Simulation summary

Q: What does PBEsol+SOC give for AgNiS2 (space group P63/mmc) (+0.75% biaxial strain in the (0001) plane)?
A: The density of states within about 0.2 eV of the Fermi energy is 0.656 states/eV per atom.

Q: What does r²SCAN+D3(BJ) give for Cu2RhCl6 (space group R-3)?
A: The density of states within about 0.2 eV of the Fermi energy is 0.855 states/eV per atom, the degree of spin polarisation around EF is -85.82 % and the maximum atom-resolved spin moment is 0.261 μB.

Q: What does PBEsol give for RuB2 (space group Pmmn)?
A: The density of states within about 0.2 eV of the Fermi energy is 0.216 states/eV per atom.

Task: estimate the r2SCAN result for a (100) film of Ca2Pd2Bi (slab thickness of about 8 Å, indexed in the ordered cell, Ca atoms nearest the surface replaced with Mg) (remark: doubtful).
Answer: density of states within about 0.2 eV of the Fermi energy 0.327 states/eV per atom

Task: estimate the TM result for Ni3AgN (space group Pm-3m) (-3% isotropic strain within the (001) plane).
Answer: density of states within about 0.2 eV of the Fermi energy 0.919 states/eV per atom, degree of spin polarisation around EF -16.60 %, maximum atom-resolved spin moment 0.193 μB, total energy per atom referenced to zero strain 26.11 meV atom⁻¹ and mean in-plane stress σ∥ (positive = tensile) -13.52 GPa

Q: What does HSE06 give for VZnGa2 (space group I-4m2) (+1.2% [001] uniaxial strain)?
A: The density of states within about 0.2 eV of the Fermi energy is 0.291 states/eV per atom and the Fermi velocity averaged over the Fermi surface is 6.838 10⁵ m/s.

Task: estimate the MS-PBEl result for HfTiMnPd (space group P4mm).
Answer: density of states within about 0.2 eV of the Fermi energy 0.626 states/eV per atom and Fermi velocity averaged over the Fermi surface 4.113 10⁵ m/s

Q: What does vdW-DF-C09 give for Pd2CuAuZn (space group Cmcm)?
A: The density of states within about 0.2 eV of the Fermi energy is 0.290 states/eV per atom.

Task: estimate the r2SCAN result for the (10-10) facet of Zr3MnAl3Si2 (space group P-62m) (17.0 Å thick layer).
Answer: density of states within about 0.2 eV of the Fermi energy 0.421 states/eV per atom

Q: What does HSE06 give for TiNi2Ga (space group P4/mmm) (+1.6% isotropic strain within the (001) plane)?
A: The density of states within about 0.2 eV of the Fermi energy is 0.525 states/eV per atom and the Fermi velocity averaged over the Fermi surface is 3.652 10⁵ m/s.

Q: What does PBEsol give for the (100) surface of WRh (space group Pmma) (8.8 Å film)?
A: The density of states within about 0.2 eV of the Fermi energy is 0.855 states/eV per atom.

Task: estimate the r²SCAN+SOC result for L12 Pt3In (+1.2% [001] uniaxial strain).
Answer: density of states within about 0.2 eV of the Fermi energy 0.697 states/eV per atom, Fermi velocity averaged over the Fermi surface 3.569 10⁵ m/s, total energy per atom referenced to zero strain 1.136 meV atom⁻¹ and uniaxial stress (tension positive) 1.858 GPa

Task: estimate the PBEsol result for TiIrCoIn (space group F-43m).
Answer: density of states within about 0.2 eV of the Fermi energy 0.424 states/eV per atom, Fermi velocity averaged over the Fermi surface 3.258 10⁵ m/s, degree of spin polarisation around EF 75.90 %, arithmetic mean of the Voigt and Reuss shear moduli 63.74 GPa, VRH-averaged elastic modulus E 172.9 GPa and second-order elastic constant C11 247.9 GPa

Q: What does mBEEF give for L12 Pt3Ga (space group Pm-3m) (+2.25% shear deformation between [110] and [001])?
A: The density of states within about 0.2 eV of the Fermi energy is 0.537 states/eV per atom, the Fermi velocity averaged over the Fermi surface is 3.773 10⁵ m/s, the total energy per atom referenced to zero strain is 2.732 meV atom⁻¹ and the σ_shear is 2.721 GPa.

Q: What does WC give for Y4PSe2S (space group P2/m)?
A: The density of states within about 0.2 eV of the Fermi energy is 0.366 states/eV per atom.

Q: What does r2SCAN give for fcc Ag?
A: The density of states within about 0.2 eV of the Fermi energy is 0.257 states/eV per atom, the Fermi velocity averaged over the Fermi surface is 14.72 10⁵ m/s, the arithmetic mean of the Voigt and Reuss shear moduli is 29.51 GPa, the VRH-averaged elastic modulus E is 80.81 GPa, the VRH Poisson's ratio is 0.369 and the vL (polycrystal) is 3.708 km/s.
As measured, it has a shear modulus of 29 GPa (fcc), a Young's modulus of 80 GPa (fcc, 293 K), a Poisson's ratio of 0.367 (293 K, isotropic aggregate) and a longitudinal speed of sound of 3636 m/s (fcc).